First-principles data

crystal	space group	case	theory	remark	result
RhGeTe	Pbca	N-on-Te substitution	r2SCAN with HSE06 band edges	-	acceptor level (0/1-) above E_v 0.28 eV; acceptor level (0/1-) below E_c 0.38 eV
grossite (CaAl4O7)	-	interstitial H	HSE06	-	transition level (1+/1-) above E_v 4.04 eV; transition level (1+/1-) below E_c 1.79 eV
BaInGaF6	P3m1	interstitial H	HSE06	-	transition level (1+/1-) above E_v 2.36 eV; transition level (1+/1-) below E_c 2.45 eV
Ag2MgSiSe3S	Cm	F-on-S substitution	r2SCAN with HSE06 band edges	-	transition level (1+/1-) above E_v 1.19 eV; transition level (1+/1-) below E_c 0.72 eV
Y3ONS2	C2/m	F-on-S substitution, site 4i at 0.22 0 0.15	HSE06	further charges may be stable	donor level (1+/0) above E_v 3.16 eV; donor level (1+/0) below E_c 0.07 eV
Cd3BeS4	P-43m	interstitial H	DD-RSH-CAM	-	transition level (1+/1-) above E_v 2.59 eV; transition level (1+/1-) below E_c 0.71 eV
BaGeSiS4	P21/m	Ga on Ge's site	HSE06	-	transition level (1+/1-) above E_v 1.80 eV; transition level (1+/1-) below E_c 1.60 eV
tetragonal Mg2TiO4	-	Li-on-Mg substitution, site 4c at 0.25 0.25 0.38	r2SCAN with HSE06 band edges	-	acceptor level (0/1-) above E_v 1.07 eV; acceptor level (0/1-) below E_c 4.16 eV
BaGeTeO6	P312	Cr on Te's site	r2SCAN with HSE06 band edges	-	double acceptor level (1-/2-) above E_v 3.90 eV; double acceptor level (1-/2-) below E_c 1.12 eV; transition level (2-/4-) above E_v 4.79 eV; transition level (2-/4-) below E_c 0.23 eV
AgCd2GaS4	I-42m	Yb-on-Cd substitution	r2SCAN with HSE06 band edges	-	donor level (1+/0) above E_v 1.04 eV; donor level (1+/0) below E_c 1.06 eV
monoclinic ZrO2	-	Ca-on-Zr substitution neighboring a Ti-on-Zr substitution	PBE0	-	triple acceptor level (2-/3-) above E_v 4.69 eV
Ga4Sb3As	P-43m	C on Sb's site	HSE06	-	acceptor level (0/1-) above E_v 0.02 eV; acceptor level (0/1-) below E_c 0.45 eV
Sr6Y2Al4O15	C2	Si-on-Al substitution, site 4c at 0.01 0.5 0.23	r2SCAN with HSE06 band edges	further charges may be stable	transition level (1+/1-) above E_v 5.23 eV; transition level (1+/1-) below E_c 0.49 eV
MgCd3Se4	P-43m	Al on Mg's site	HSE06	-	donor level (1+/0) above E_v 2.01 eV; donor level (1+/0) below E_c 0.03 eV
tetragonal YOF	-	vanadium-on-Y substitution	DD-RSH-CAM	-	double donor level (2+/1+) above E_v 0.83 eV; double donor level (2+/1+) below E_c 7.58 eV; donor level (1+/0) above E_v 2.85 eV; donor level (1+/0) below E_c 5.56 eV; acceptor level (0/1-) above E_v 4.68 eV
scheelite-type SrMoO4	I41/a	O vacancy	DD-RSH-CAM	further charges may be stable	double donor level (2+/1+) above E_v 3.29 eV; double donor level (2+/1+) below E_c 3.73 eV; donor level (1+/0) above E_v 4.62 eV; donor level (1+/0) below E_c 2.40 eV
Sc4In2O9	P-3c1	Sc vacancy, site 4d at 1/3 2/3 0.31	HSE06	further charges may be stable	transition level (1-/3-) above E_v 1.66 eV; transition level (1-/3-) below E_c 3.76 eV
baddeleyite-type HfO2	-	interstitial H neighboring interstitial H	PBE0	-	transition level (2+/0) above E_v 3.84 eV; transition level (0/2-) above E_v 5.01 eV
bridgmanite (MgSiO3)	Pnma	P on Si's site	HSE06	-	transition level (1+/1-) above E_v 5.58 eV; transition level (1+/1-) below E_c 2.35 eV
orthorhombic Zr2WO4(PO4)2	-	W antisite on the Zr site	HSE06	-	double donor level (2+/1+) above E_v 2.40 eV; double donor level (2+/1+) below E_c 2.87 eV; donor level (1+/0) above E_v 3.43 eV; donor level (1+/0) below E_c 1.84 eV; acceptor level (0/1-) above E_v 4.45 eV; acceptor level (0/1-) below E_c 0.82 eV
Ba5Se4S	Immm	interstitial H	HSE06	-	transition level (1+/1-) above E_v 1.89 eV; transition level (1+/1-) below E_c 0.94 eV
InSbS3	Pnma	interstitial S	r2SCAN+rVV10 with HSE06 band edges	further charges may be stable	transition level (2+/0) above E_v 0.96 eV; transition level (2+/0) below E_c 1.18 eV; transition level (0/2-) above E_v 2.12 eV; transition level (0/2-) below E_c 0.01 eV
Bi10O12(SeO4)3	C2	F-on-O substitution, site 4c at 0.22 0.28 0.31	DD-RSH-CAM	-	transition level (1+/1-) above E_v 2.76 eV; transition level (1+/1-) below E_c 2.06 eV
Ag2ZnSnS4	I-4	Mn-on-Sn substitution	DD-RSH-CAM	-	acceptor level (0/1-) above E_v 0.61 eV; acceptor level (0/1-) below E_c 1.52 eV; double acceptor level (1-/2-) above E_v 1.05 eV; double acceptor level (1-/2-) below E_c 1.07 eV